DFT results

Sc6PTe5 in C2/m, no. 12 by r²SCAN -> bulk resistivity times mean free path along the axis where the product is largest 44.8 ×10⁻¹⁶ Ω m², spin polarization of the current -72 %
NaKPdC2 in P3m1, no. 156 by GGA-PBEsol -> G_H 16.46 GPa, modulus of elasticity (Hill average) 43.62 GPa, elastic tensor component C11 39.34 GPa, elastic tensor component C12 20.22 GPa, elastic tensor component C13 13.75 GPa
Sr3Zn3Ga2 in Cmcm, no. 63 by r²SCAN -> volume per atom 25.4 A^3/atom
ZrSnSe3Te in P3m1, no. 156, in the ZrPtSe3Te lattice by rVV10 -> density of states N(E) averaged over approximately E_F ± 0.2 eV 0.289 states/eV per atom